Calculated properties

With DFT (r2SCAN), we obtain for Ca3LaRh2 (C2/m) a free-carrier plasma energy without interband screening of 2.07 eV, a lowest unscreened intraband plasma energy over electric-field directions of 1.73 eV, a lowest plasmon energy ħω_pl of 9.28 eV, a −ε′/ε″ (633 nm) of 0.15, an αs (opaque sample) of 45 % and a T_vis of a 10 nm film of 32 %. With DFT (r2SCAN), we obtain for Al2PdNi (P4/mmm) a free-carrier plasma energy without interband screening of 7.51 eV, a lowest plasmon energy ħω_pl of 18.36 eV, a −ε′/ε″ (633 nm) of 0.35, an αs (opaque sample) of 34 %, a T_vis of a 10 nm film of 55 % and a width of the hyperbolic region of 0.00 eV. With DFT (r2SCAN), we obtain for In2LaCa (P4/mmm) a free-carrier plasma energy without interband screening of 4.22 eV, a lowest unscreened intraband plasma energy over electric-field directions of 4.14 eV, a lowest plasmon energy ħω_pl of 10.26 eV, a −ε′/ε″ (633 nm) of 0.32, an αs (opaque sample) of 39 % and a T_vis of a 10 nm film of 23 %. With DFT (r2SCAN), we obtain for GaCuMn (P63/mmc) a free-carrier plasma energy without interband screening of 3.91 eV, a lowest plasmon energy ħω_pl of 14.43 eV, an αs (opaque sample) of 43 %, a T_vis of a 10 nm film of 22 % and an average interband ε₂ between 800 and 2500 nm of 33.